DFT results

crystal  symmetry  method  unscreened intraband plasma energy [eV]  lowest bare plasma energy over all polarisations [eV]  first (lowest) plasmon energy [eV]  −ε_1/ε_2 at 633 nm  total solar absorptance of an opaque surface [%]  daylight transmission at 10 nm thickness [%]
tetragonal Sr₂Ni₄InSn₃  P-4m2  r2SCAN  4.30  3.46  12.40  0.63  38  41